crystal & space group & theory & melting temperature from a universal interatomic potential [K] & heat of fusion by a universal potential [kJ/mol] & volume change on fusion calculated with a universal interatomic potential [%] \\
\hline
epsilon-NiIn & P6/mmm & PET-OMat, by thermodynamic integration & 1113 & 40.2 & 2.1 \\
LuThPd2 & Amm2 & PET-MAD, by thermodynamic integration & 1239 & 56.8 & 1.4 \\
Zr$_5$Al$_2$C$_3$ & R$\bar{3}$m & PET-MAD, by thermodynamic integration & 2797 & 474 & 2.4 \\
Ca$_6$Cu$_5$Si$_7$ & P$\bar{6}$2m & PET-MAD, by thermodynamic integration & 1283 & 367 & 3.3 \\